Within GGA-PBEsol, AgLi4NBr2 in R-3m is found to have a formation energy of -0.71 eV/atom.
Within PET-OMat-S (machine-learned potential), AuMgCuZn in F-43m is found to have a formation energy of -0.24 eV/atom.
Na2CdBr4 in Cmmm was studied in r²SCAN+rVV10, where its formation energy equals -1.47 eV/atom.
Be2GeTiP4 in I-4 was studied in LDA (remark: doubtful: it includes the strain energy of another functional's geometry), where its formation energy equals -0.26 eV/atom.
Hf3Co8Cu in R3m was studied in r²SCAN, where its formation energy equals -0.20 eV/atom.
Within r²SCAN+rVV10, OsSbO5 in P21/c is found to have a formation energy of -1.29 eV/atom.
Within r²SCAN, HfMnZn2 in Pmn21 is found to have a formation energy of -0.22 eV/atom.
Ba5Ge2Te2 in Cmce was studied in r²SCAN, where its formation energy equals -1.33 eV/atom.
Within r²SCAN, Ca4Nb4Sn3Ge in Amm2 is found to have a formation energy of -0.39 eV/atom.
Hf4InAlC2 in P-3m1 was studied in r²SCAN, where its formation energy equals -0.79 eV/atom.
Ag6Zn7 in R-3m was studied in r²SCAN, where its formation energy equals -0.05 eV/atom.
RbNdS2 in R-3m was studied in r²SCAN+rVV10, where its formation energy equals -2.14 eV/atom.